Computed values

r²SCAN+rVV10 run on UH8C14O6 (111) surface (C2/m), outermost layer O, subsurface H finished: specific surface energy = 0.4 J/m^2
r2SCAN run on CdSn4Te5 (I4), (110) surface, 20.9 Å film finished: specific surface energy = 0.2 J/m^2
r²SCAN+rVV10 run on KCdScTe3 (Cmcm), (011) surface finished: specific surface energy = 0.4 J/m^2
r2SCAN run on FeCr2Se4 (C2/m), (201) surface finished: specific surface energy = 0.6 J/m^2
r2SCAN run on TlCuMg17Cd5S24 (101) surface (P1) finished: specific surface energy = 0.6 J/m^2
r2SCAN run on CaPd5 (P6/mmm), (30-31) surface finished: specific surface energy = 1.4 J/m^2
MACE-MPA-0 (machine-learned potential) run on V5Mo4Rh (P4/mmm), (110) surface, 8.6 Å film finished: specific surface energy = 2.6 J/m^2
r²SCAN+SOC run on W2Al (11-20) surface (P-3m1), 13.3 Å thin film finished: specific surface energy = 2.7 J/m^2
r2SCAN run on fergusonite yttrium niobate (11-1) surface, outermost layer O, subsurface Y finished: specific surface energy = 1.3 J/m^2
r2SCAN run on Heusler Rh2MnGe (221) surface finished: specific surface energy = 1.8 J/m^2
r2SCAN run on TiW7 (100) surface (Im-3m), outermost layer a half layer of W, subsurface TiW3 finished: specific surface energy = 4.1 J/m^2
vdW-DF-cx run on strontium orthosilicate (010) surface (Fddd), 10.2 Å thin film (remark: doubtful: it includes the strain energy of another functional's geometry) finished: specific surface energy = 1.4 J/m^2
r2SCAN run on BaSr2AlO4F (100) surface (I4/mcm) finished: specific surface energy = 1.1 J/m^2
WC run on MoAl (P4/nmm), (100) surface, 8.0 Å film (remark: doubtful: it includes the strain energy of another functional's geometry) finished: specific surface energy = 2.8 J/m^2
r²SCAN+rVV10 run on cadmium diarsenide (210) surface (P2_1/c) finished: specific surface energy = 0.5 J/m^2
r2SCAN run on Al2BAs3 (100) surface (I-4m2), 5.6 Å thin film finished: specific surface energy = 0.9 J/m^2